Calculated properties

Formula; Symmetry; Method; Bulk modulus [GPa]; lab value
titanite-type CaSi2O5; C2/c; AM05, Reuss's bound, as under hydrostatic pressure; 159; bulk modulus 178.2 GPa (titanite structure, A2/a, isothermal, high-pressure phase, K' fixed at 4, high-pressure X-ray diffraction)
C10H11BrO; P21; r²SCAN+rVV10; 11; -